Computed values

Calculations on PuRh3 in Pm-3m with GGA-PBEsol yield a volume of the conventional unit cell (4 atoms) of 60.94 Å³.

Calculations on AlIn₂B₃P₃Sb₃ in P31m with GGA-PBEsol yield a volume of the conventional unit cell of 248.4 Å³, a number of atoms in the cell of 12 and a volume per atom of 20.70 Å³.

Calculations on Ti₃MoN₂ in Imm2 with PET-OMat-S (machine-learned potential) yield a volume of the conventional unit cell (12 atoms) of 150.1 Å³.

With r²SCAN, we obtain for Ba2C3 in C2/m a volume of the conventional unit cell of 207.9 Å³ and a number of formula units Z of 2.

Calculations on strontium peroxide in I4/mmm with rev-vdW-DF2 yield a volume of the conventional unit cell (6 atoms) of 83.82 Å³.

With GGA-PBEsol, we obtain for InGaAl₂Sb₄ in P4̄2m a volume of the conventional unit cell (8 atoms) of 242.2 Å³.

With r²SCAN, we obtain for Ba₆RhAg₃ in P2₁/c a volume of the conventional unit cell of 835.8 Å³ and a number of atoms in the cell of 20.

With HSE, we obtain for BaInZnGa₂ in F222 a volume of the conventional unit cell of 480.3 Å³ and a number of formula units Z of 4.

With r²SCAN, we obtain for Zr₆ZnBi₂ in P6̄2m a volume of the conventional unit cell (9 atoms) of 204.8 Å³.

With r²SCAN, we obtain for Sr₂Ca(BO₃)₂ in C2/m a volume of the conventional unit cell of 275.9 Å³ and a number of formula units Z of 2.

With rev-vdW-DF2, we obtain for TiSeCl in Pmmn a volume of the conventional unit cell of 126.3 Å³ and a number of atoms in the cell of 6.

Calculations on Y2NBi in P4/nmm with r²SCAN yield a volume of the conventional unit cell (8 atoms) of 187.3 Å³ and a volume per atom of 23.42 Å³.